At the DFT-PBEsol level, the (11-20) surface of trigonal YAlN2 in P3m1 (film thickness 6.9 Å) shows a surface energy per unit area of 0.9 J/m2.

At the DFT-PBE level, the (110) surface of half-Heusler ScNiSb in F-43m (6.4 Å film) (remark: doubtful: it includes the strain energy of another functional's geometry) shows a surface energy per unit area of 1.4 J/m2.

According to vdW-DF-cx, the (001) surface of orthorhombic Co3Cu2 in Immm (film thickness 12.6 Å) (remark: doubtful: it includes the strain energy of another functional's geometry) has a surface energy per unit area of 2.6 J/m2.

At the WC level, the (001) surface of rutile hafnium oxide (film thickness 11.2 Å) (remark: doubtful: it includes the strain energy of another functional's geometry) shows a surface energy per unit area of 2.1 J/m2.

At the r²SCAN+rVV10 level, the (01-11) surface of trigonal LiAlPH in P3m1 (remark: may be polar) shows a surface energy per unit area of 0.8 J/m2.

According to DFT-r2SCAN, the (001) surface of orthorhombic RaYPt2 in Pmmn has a surface energy per unit area of 0.2 J/m2.

According to PET-MAD-S 1.6+D3(BJ) (machine-learned potential), the (0001) surface of LuF3 in P-3c1 (3.4 Å film) has a surface energy per unit area of 0.7 J/m2.

At the DFT-PBE level, the (10-11) surface of rhombohedral Cs2Cu5Au12 in R-3m shows a surface energy per unit area of 0.4 J/m2.

At the PET-OMat-S (machine-learned potential) level, the (010) surface of brannerite-type cadmium metavanadate (film thickness 3.5 Å) shows a surface energy per unit area of 0.5 J/m2.

At the r²SCAN+rVV10 level, the (10-11) surface of hexagonal vanadium diboride shows a surface energy per unit area of 2.5 J/m2.

According to PET-OMat-S (machine-learned potential), the (110) surface of cubic CoCuAl in F-43m (film thickness 7.7 Å) has a surface energy per unit area of 0.6 J/m2.

According to DFT-r2SCAN, the (11-20) surface of wurtzite aluminum arsenide (film thickness 10.0 Å) (remark: doubtful: it includes the strain energy of another functional's geometry) has a surface energy per unit area of 0.8 J/m2.

According to DFT-PBEsol, the (001) surface of monoclinic hafnium silicate in P2_1/c (film thickness 10.0 Å) (remark: doubtful: it includes the strain energy of another functional's geometry) has a surface energy per unit area of 1.2 J/m2.

According to r²SCAN+rVV10, the (111) surface of Mg2AlTeI5 in Cm has a surface energy per unit area of 0.2 J/m2.

At the DFT-PBE level, the (001) surface of tetragonal ordered Cs0.5Li0.5Ir2B2 in P4/mmm shows a surface energy per unit area of 0.2 J/m2.

According to MACE-MPA-0 (machine-learned potential), the (010) surface of orthorhombic Hf2NbTi2C5 in Imm2 (film thickness 8.9 Å) has a surface energy per unit area of 2.0 J/m2.

At the DFT-r2SCAN level, the (101) surface of orthorhombic ErPt in Pnma shows a surface energy per unit area of 1.4 J/m2.

At the DFT-PBE level, the (100) surface of orthorhombic HfWO4 in Pmn2_1 (film thickness 7.6 Å) shows a surface energy per unit area of 1.3 J/m2.

At the r²SCAN+SOC level, the (010) surface of orthorhombic PbSiGe2 in Pmn2_1 (film thickness 8.5 Å) (remark: doubtful: it includes the strain energy of another functional's geometry) shows a surface energy per unit area of 0.7 J/m2.

According to PET-OMat-S (machine-learned potential), the (010) surface of CoNiB2 in Amm2 (5.7 Å film) has a surface energy per unit area of 2.7 J/m2.

At the DFT-r2SCAN level, the (110) surface of 3C-aluminum nitride (film thickness 6.2 Å) shows a surface energy per unit area of 2.5 J/m2.

According to PET-MAD-S 1.6 (machine-learned potential), the (001) surface of cubic indium in Im-3m (film thickness 9.5 Å) has a surface energy per unit area of 0.5 J/m2. As measured, In (I4/mmm) has a mean surface energy of 0.63 J/m² (generally measured just below melting point).

At the DFT-PBE level, the (0001) surface of rhombohedral CsPt2Ge in R-3m shows a surface energy per unit area of 0.3 J/m2.

According to DFT-r2SCAN, the (331) surface of cubic LiSc2Ru in Fm-3m has a surface energy per unit area of 1.4 J/m2.